Calculated properties

Task: estimate the r2SCAN+rVV10 result for LaBiS in #139 (remark: metallic, and in good metals electrons carry most of the heat).
Answer: Pugh's ductility index (B/G) 1.63, speed of longitudinal sound waves 4.04 km s⁻¹, transverse speed of sound 2.34 km s⁻¹, mean sound speed 2.60 km s⁻¹, characteristic Debye temperature Θ 256 K and amorphous limit of the lattice thermal conductivity 0.53 W m⁻¹ K⁻¹

Task: estimate the DFT (r2SCAN) result for Ba2ZnGe in #11 (remark: metallic, and in good metals electrons carry most of the heat).
Answer: Pugh's ductility index (B/G) 1.74, speed of longitudinal sound waves 2.89 km s⁻¹, transverse speed of sound 1.65 km s⁻¹, mean sound speed 1.83 km s⁻¹, characteristic Debye temperature Θ 167 K and amorphous limit of the lattice thermal conductivity 0.32 W m⁻¹ K⁻¹

Q: What does DFT (r2SCAN) give for α-Pb3V2O8 in #5?
A: The Pugh's ductility index (B/G) is 1.71, the speed of longitudinal sound waves is 3.08 km s⁻¹, the transverse speed of sound is 1.76 km s⁻¹, the mean sound speed is 1.96 km s⁻¹, the characteristic Debye temperature Θ is 235 K and the amorphous limit of the lattice thermal conductivity is 0.60 W m⁻¹ K⁻¹.

Task: estimate the r2SCAN+rVV10 result for Hg3BeSe4 in #121.
Answer: Pugh's ductility index (B/G) 3.18, speed of longitudinal sound waves 3.33 km s⁻¹, transverse speed of sound 1.57 km s⁻¹, mean sound speed 1.76 km s⁻¹, characteristic Debye temperature Θ 179 K and amorphous limit of the lattice thermal conductivity 0.42 W m⁻¹ K⁻¹

Task: estimate the DFT (r2SCAN) result for Sc4PdZn3 in #123 (remark: metallic, and in good metals electrons carry most of the heat).
Answer: Pugh's ductility index (B/G) 1.90, speed of longitudinal sound waves 5.30 km s⁻¹, transverse speed of sound 2.95 km s⁻¹, mean sound speed 3.28 km s⁻¹, characteristic Debye temperature Θ 371 K and amorphous limit of the lattice thermal conductivity 0.90 W m⁻¹ K⁻¹

Q: What does DFT (r2SCAN) give for YRhPdSi2 in #119 (remark: metallic, and in good metals electrons carry most of the heat)?
A: The Pugh's ductility index (B/G) is 2.17, the speed of longitudinal sound waves is 5.84 km s⁻¹, the transverse speed of sound is 3.12 km s⁻¹, the mean sound speed is 3.49 km s⁻¹, the characteristic Debye temperature Θ is 408 K and the amorphous limit of the lattice thermal conductivity is 1.0 W m⁻¹ K⁻¹.

Q: What does DFT (r2SCAN) give for Y3Zn4Si4 in Immm (remark: metallic, and in good metals electrons carry most of the heat)?
A: The Pugh's ductility index (B/G) is 1.50, the speed of longitudinal sound waves is 5.84 km s⁻¹, the transverse speed of sound is 3.47 km s⁻¹, the mean sound speed is 3.84 km s⁻¹, the characteristic Debye temperature Θ is 434 K and the amorphous limit of the lattice thermal conductivity is 1.0 W m⁻¹ K⁻¹.

Task: estimate the DFT (r2SCAN) result for Pb2MoO5 in C2/m.
Answer: Pugh's ductility index (B/G) 2.17, speed of longitudinal sound waves 2.84 km s⁻¹, transverse speed of sound 1.52 km s⁻¹, mean sound speed 1.69 km s⁻¹, characteristic Debye temperature Θ 194 K and amorphous limit of the lattice thermal conductivity 0.49 W m⁻¹ K⁻¹

Task: estimate the DFT (r2SCAN) result for Ca2Pd3Bi2 in #12 (remark: metallic, and in good metals electrons carry most of the heat).
Answer: Pugh's ductility index (B/G) 3.86, speed of longitudinal sound waves 3.34 km s⁻¹, transverse speed of sound 1.47 km s⁻¹, mean sound speed 1.65 km s⁻¹, characteristic Debye temperature Θ 173 K and amorphous limit of the lattice thermal conductivity 0.43 W m⁻¹ K⁻¹

Q: What does DFT (r2SCAN) give for LaRuSiN in #129 (remark: metallic, and in good metals electrons carry most of the heat)?
A: The Pugh's ductility index (B/G) is 2.36, the speed of longitudinal sound waves is 5.94 km s⁻¹, the transverse speed of sound is 3.09 km s⁻¹, the mean sound speed is 3.46 km s⁻¹, the characteristic Debye temperature Θ is 404 K and the amorphous limit of the lattice thermal conductivity is 1.0 W m⁻¹ K⁻¹.

Task: estimate the DFT (r2SCAN) result for Mn3Co2RuAs3 in Amm2 (remark: metallic, and in good metals electrons carry most of the heat).
Answer: Pugh's ductility index (B/G) 2.33, speed of longitudinal sound waves 5.05 km s⁻¹, transverse speed of sound 2.64 km s⁻¹, mean sound speed 2.95 km s⁻¹, characteristic Debye temperature Θ 367 K and amorphous limit of the lattice thermal conductivity 1.0 W m⁻¹ K⁻¹

Q: What does DFT (r2SCAN) give for Pt5AlSb in #123 (remark: metallic, and in good metals electrons carry most of the heat)?
A: The Pugh's ductility index (B/G) is 2.72, the speed of longitudinal sound waves is 4.36 km s⁻¹, the transverse speed of sound is 2.17 km s⁻¹, the mean sound speed is 2.43 km s⁻¹, the characteristic Debye temperature Θ is 283 K and the amorphous limit of the lattice thermal conductivity is 0.74 W m⁻¹ K⁻¹.

Task: estimate the DFT (r2SCAN) result for ScPd5Ge in #123 (remark: metallic, and in good metals electrons carry most of the heat).
Answer: Pugh's ductility index (B/G) 2.46, speed of longitudinal sound waves 5.06 km s⁻¹, transverse speed of sound 2.60 km s⁻¹, mean sound speed 2.91 km s⁻¹, characteristic Debye temperature Θ 345 K and amorphous limit of the lattice thermal conductivity 0.90 W m⁻¹ K⁻¹

Q: What does r2SCAN+U give for YCu3Ni4O12 in #204 (remark: metallic, and in good metals electrons carry most of the heat)?
A: The Pugh's ductility index (B/G) is 2.18, the speed of longitudinal sound waves is 7.30 km s⁻¹, the transverse speed of sound is 3.89 km s⁻¹, the mean sound speed is 4.35 km s⁻¹, the characteristic Debye temperature Θ is 616 K and the amorphous limit of the lattice thermal conductivity is 1.9 W m⁻¹ K⁻¹.

Task: estimate the DFT (r2SCAN) result for Mg3Au4Al2 in #12 (remark: metallic, and in good metals electrons carry most of the heat).
Answer: Pugh's ductility index (B/G) 3.45, speed of longitudinal sound waves 3.71 km s⁻¹, transverse speed of sound 1.70 km s⁻¹, mean sound speed 1.91 km s⁻¹, characteristic Debye temperature Θ 217 K and amorphous limit of the lattice thermal conductivity 0.58 W m⁻¹ K⁻¹

Q: What does DFT (r2SCAN) give for FeAl3 in #136?
A: The Pugh's ductility index (B/G) is 1.47, the speed of longitudinal sound waves is 7.86 km s⁻¹, the transverse speed of sound is 4.70 km s⁻¹, the mean sound speed is 5.20 km s⁻¹, the characteristic Debye temperature Θ is 624 K and the amorphous limit of the lattice thermal conductivity is 1.6 W m⁻¹ K⁻¹.

Task: estimate the DFT (r2SCAN) result for Gd3Ni in #62 (remark: metallic, and in good metals electrons carry most of the heat).
Answer: Pugh's ductility index (B/G) 2.13, speed of longitudinal sound waves 3.02 km s⁻¹, transverse speed of sound 1.62 km s⁻¹, mean sound speed 1.81 km s⁻¹, characteristic Debye temperature Θ 179 K and amorphous limit of the lattice thermal conductivity 0.39 W m⁻¹ K⁻¹

Q: What does DFT (r2SCAN) give for TaNbNi4Ir2 in #38 (remark: metallic, and in good metals electrons carry most of the heat)?
A: The Pugh's ductility index (B/G) is 2.36, the speed of longitudinal sound waves is 5.47 km s⁻¹, the transverse speed of sound is 2.84 km s⁻¹, the mean sound speed is 3.18 km s⁻¹, the characteristic Debye temperature Θ is 402 K and the amorphous limit of the lattice thermal conductivity is 1.1 W m⁻¹ K⁻¹.

Q: What does DFT (r2SCAN) give for Sr2CuO2Br in #166?
A: The Pugh's ductility index (B/G) is 2.61, the speed of longitudinal sound waves is 4.29 km s⁻¹, the transverse speed of sound is 2.16 km s⁻¹, the mean sound speed is 2.42 km s⁻¹, the characteristic Debye temperature Θ is 256 K and the amorphous limit of the lattice thermal conductivity is 0.60 W m⁻¹ K⁻¹.

Q: What does DFT (r2SCAN) give for Ca2YSbO6 in #148?
A: The Pugh's ductility index (B/G) is 1.85, the speed of longitudinal sound waves is 7.14 km s⁻¹, the transverse speed of sound is 4.01 km s⁻¹, the mean sound speed is 4.46 km s⁻¹, the characteristic Debye temperature Θ is 559 K and the amorphous limit of the lattice thermal conductivity is 1.5 W m⁻¹ K⁻¹.

Q: What does DFT (r2SCAN) give for SrLaPt2 in Amm2 (remark: metallic, and in good metals electrons carry most of the heat)?
A: The Pugh's ductility index (B/G) is 2.67, the speed of longitudinal sound waves is 3.21 km s⁻¹, the transverse speed of sound is 1.60 km s⁻¹, the mean sound speed is 1.80 km s⁻¹, the characteristic Debye temperature Θ is 182 K and the amorphous limit of the lattice thermal conductivity is 0.41 W m⁻¹ K⁻¹.

Q: What does DFT (r2SCAN) give for V4Ru5Ga in #123 (remark: metallic, and in good metals electrons carry most of the heat)?
A: The Pugh's ductility index (B/G) is 2.33, the speed of longitudinal sound waves is 6.40 km s⁻¹, the transverse speed of sound is 3.34 km s⁻¹, the mean sound speed is 3.74 km s⁻¹, the characteristic Debye temperature Θ is 469 K and the amorphous limit of the lattice thermal conductivity is 1.3 W m⁻¹ K⁻¹.

Q: What does r2SCAN+U give for SrInMoF6 in #163?
A: The Pugh's ductility index (B/G) is 2.85, the speed of longitudinal sound waves is 3.00 km s⁻¹, the transverse speed of sound is 1.47 km s⁻¹, the mean sound speed is 1.65 km s⁻¹, the characteristic Debye temperature Θ is 186 K and the amorphous limit of the lattice thermal conductivity is 0.47 W m⁻¹ K⁻¹.

Task: estimate the DFT (r2SCAN) result for YCo2AlC in #63 (remark: metallic, and in good metals electrons carry most of the heat).
Answer: Pugh's ductility index (B/G) 1.93, speed of longitudinal sound waves 6.47 km s⁻¹, transverse speed of sound 3.58 km s⁻¹, mean sound speed 3.99 km s⁻¹, characteristic Debye temperature Θ 498 K and amorphous limit of the lattice thermal conductivity 1.3 W m⁻¹ K⁻¹

Q: What does r2SCAN+U give for MgVO(PO4) in #2?
A: The Pugh's ductility index (B/G) is 1.76, the speed of longitudinal sound waves is 7.80 km s⁻¹, the transverse speed of sound is 4.43 km s⁻¹, the mean sound speed is 4.93 km s⁻¹, the characteristic Debye temperature Θ is 657 K and the amorphous limit of the lattice thermal conductivity is 1.9 W m⁻¹ K⁻¹.

Task: estimate the r2SCAN+rVV10 result for La5Sb2AsN in P4/mmm (remark: metallic, and in good metals electrons carry most of the heat).
Answer: Pugh's ductility index (B/G) 1.98, speed of longitudinal sound waves 4.25 km s⁻¹, transverse speed of sound 2.34 km s⁻¹, mean sound speed 2.60 km s⁻¹, characteristic Debye temperature Θ 250 K and amorphous limit of the lattice thermal conductivity 0.52 W m⁻¹ K⁻¹

Q: What does DFT (r2SCAN) give for Lu5Ga3O in #140 (remark: metallic, and in good metals electrons carry most of the heat)?
A: The Pugh's ductility index (B/G) is 1.29, the speed of longitudinal sound waves is 4.08 km s⁻¹, the transverse speed of sound is 2.52 km s⁻¹, the mean sound speed is 2.78 km s⁻¹, the characteristic Debye temperature Θ is 298 K and the amorphous limit of the lattice thermal conductivity is 0.66 W m⁻¹ K⁻¹.

Q: What does r2SCAN+rVV10 give for ZrTe in #129 (remark: metallic, and in good metals electrons carry most of the heat)?
A: The Pugh's ductility index (B/G) is 1.40, the speed of longitudinal sound waves is 3.80 km s⁻¹, the transverse speed of sound is 2.30 km s⁻¹, the mean sound speed is 2.54 km s⁻¹, the characteristic Debye temperature Θ is 258 K and the amorphous limit of the lattice thermal conductivity is 0.54 W m⁻¹ K⁻¹.

Q: What does DFT (r2SCAN) give for Cr3TaS8 in #166 (remark: metallic, and in good metals electrons carry most of the heat)?
A: The Pugh's ductility index (B/G) is 1.99, the speed of longitudinal sound waves is 4.44 km s⁻¹, the transverse speed of sound is 2.43 km s⁻¹, the mean sound speed is 2.71 km s⁻¹, the characteristic Debye temperature Θ is 303 K and the amorphous limit of the lattice thermal conductivity is 0.73 W m⁻¹ K⁻¹.

Q: What does r2SCAN+rVV10 give for Sr2CaTe3 in #71?
A: The Pugh's ductility index (B/G) is 1.57, the speed of longitudinal sound waves is 3.88 km s⁻¹, the transverse speed of sound is 2.28 km s⁻¹, the mean sound speed is 2.53 km s⁻¹, the characteristic Debye temperature Θ is 229 K and the amorphous limit of the lattice thermal conductivity is 0.44 W m⁻¹ K⁻¹.

Q: What does DFT (r2SCAN) give for Mn3Pd4Ag in #47 (remark: metallic, and in good metals electrons carry most of the heat)?
A: The Pugh's ductility index (B/G) is 2.29, the speed of longitudinal sound waves is 4.82 km s⁻¹, the transverse speed of sound is 2.53 km s⁻¹, the mean sound speed is 2.83 km s⁻¹, the characteristic Debye temperature Θ is 341 K and the amorphous limit of the lattice thermal conductivity is 0.90 W m⁻¹ K⁻¹.

Q: What does DFT (r2SCAN) give for Rh4Si3As in #6 (remark: metallic, and in good metals electrons carry most of the heat)?
A: The Pugh's ductility index (B/G) is 2.03, the speed of longitudinal sound waves is 6.28 km s⁻¹, the transverse speed of sound is 3.43 km s⁻¹, the mean sound speed is 3.82 km s⁻¹, the characteristic Debye temperature Θ is 469 K and the amorphous limit of the lattice thermal conductivity is 1.2 W m⁻¹ K⁻¹.